First-principles data

Formula  Space group  Method  Result
magnesium oxide  P3m1, no. 156  PBEsol  volume of the conventional unit cell 143.2 Å³; number of formula units Z 6
SnMoS4  Cm, no. 8  r²SCAN+rVV10  volume of the unit cell (Z = 2) 246.7 Å³
Hg3Zn3SeTe5  P3m1  Stillinger-Weber (force field)  unit cell volume (12 atoms) 358.2 Å³
Mo2O3(OH)  P1, no. 1  r²SCAN+U  conventional cell volume 73.43 Å³; number of atoms in the cell 7